Crystal; Symmetry; System; Method; Remark; Result
ordered Cs0.5Rb0.5CdSb; P4mm; -; r²SCAN+rVV10; -; DOS(EF) (with SOC) 0.08 per eV per atom
Mn1 Zn5; Cmmm; -; DFT-r2SCAN; without LO-TO splitting; highest-frequency Γ mode without LO–TO splitting 224 cm^-1
ordered Hg0.4Cd0.4Zn0.2Se; I-4m2; sulfur interstitial; r²SCAN+rVV10, against HSE06's band edges; -; "EC − ED 0.45 eV; distance of the deepest charge transition level from the closer band edge 0.33 eV"
Rh3 Ti2; I4/mmm; -; DFT-r2SCAN; -; "Vzz(Ti) 1.78 ×10²¹ V/m²; EFG asymmetry parameter η at the Ti site 0.00; magnitude of e²qQ/h at the Ti site 10.6 MHz; highest nuclear quadrupole resonance frequency of titanium 2.28 MHz"
Al3 Co4 Mn1; Pmmm; -; DFT-r2SCAN; -; "average QTAIM charge of Mn 0.47 e; average QTAIM charge of Co -1.58 e; average QTAIM charge of Al 1.96 e"
Cl2 Cr1 Fe1 O2; Pmm2; -; r²SCAN+U+rVV10; -; "Fe 3d electron count per atom (filled states) 5.7; Fe 3d-band center vs. VBM (occupied states) -6.55 eV; Cr 3d electron count per atom (filled states) 4.1; Cr 3d-band center vs. VBM (occupied states) -2.56 eV; O 2p electron count per atom (filled states) 5.1; O 2p-band center vs. VBM (occupied states) -3.92 eV"
Ru(0001) on CaTiO3(001) (orthorhombic perovskite structure); -; -; r²SCAN+rVV10; this method failed a lab check: a work of adhesion's change between two substrates; "interface separation energy 1.41 J m⁻²; min(W_sep, 2γ_metal) 1.41 J m⁻²; contact angle 124 degrees"
Cu1 V3; Cmmm; -; DFT-r2SCAN; -; "elastic modulus c44 62.9 GPa; elastic modulus c55 88.0 GPa; elastic modulus c66 37.0 GPa"
C2 Cr2 Sr1; I4/mmm; biaxial ε∥ = +0.5%, (001) plane; DFT-r2SCAN; -; lowest zone-center optical phonon frequency (negative if imaginary) 74.37 cm^-1
Fe2 Ga4 Hf3; C2/m; -; DFT-r2SCAN; -; "Hf 5d electron count per atom (filled states) 3.1; occupied Hf 5d band center relative to the Fermi level -2.34 eV; Fe 3d electron count per atom (filled states) 6.7; occupied Fe 3d band center relative to the Fermi level -2.46 eV; Ga 4s electron count per atom (filled states) 1.1; occupied Ga 4s band center relative to the Fermi level -7.17 eV"
Al2Ge2O7; C2/c; electrons; r²SCAN + SOC; -; "thermoelectric power (TEP) at 600 K with doping of 1e+18 per cubic centimetre -468 μV K⁻¹; thermoelectric power (TEP) at 600 K with doping of 1e+19 per cubic centimetre -273 μV K⁻¹; thermoelectric power (TEP) at 600 K with doping of 1e+20 per cubic centimetre -106 μV K⁻¹"
BaNi2P4; Immm; -; r²SCAN + SOC; The undoped crystal's own electrons and holes change the coefficient by 10 μV/K or more up to 10²¹ per cm³ at 300 K, up to 10²¹ at 600 K and up to 10²¹ at 900 K, and the second set's often at heavier doping and lower temperature too. Those values hang on the overlap, and on giving electrons and holes the same relaxation time. r2SCAN can close a real gap. HSE06 gives these bands no gap; "thermopower S (undoped, T = 300 K) 6 μV K⁻¹; thermopower S (undoped, T = 600 K) 12 μV K⁻¹; thermopower S (undoped, T = 900 K) 16 μV K⁻¹"
NH4Li2Be2F7; Pnma; -; DFT-r2SCAN; "has imaginary modes; without LO-TO splitting"; highest-frequency Γ mode without LO–TO splitting 3464 cm^-1
K3CrF6; Fm-3m; -; r²SCAN+U; -; "Vzz(Cr) 0.00 ×10²¹ V/m²; Vzz(F) 6.27 ×10²¹ V/m²; EFG asymmetry parameter η at the F site 0.00"
Cu1 F6 Pd1 Sr1; P312; -; r²SCAN shifted to the HSE06 gap; -; "long-wavelength refractive index 1.51; electronic dielectric constant 2.29; index of refraction at 589 nm 1.52; birefringence Δn at long wavelengths 0.045; optical birefringence at 589 nm 0.050; Abbe value 55"
ordered ZnTe0.5Se0.5; Cm; hydrogen interstitial, in the growth limit that most favours this defect; r²SCAN+rVV10 with HSE06 band edges; -; "E_f(q = +1, EF = E_VBM) 1.23 eV; E_f(q = 0, EF = E_VBM) 2.72 eV; E_f(q = -1, EF = E_VBM) 3.35 eV"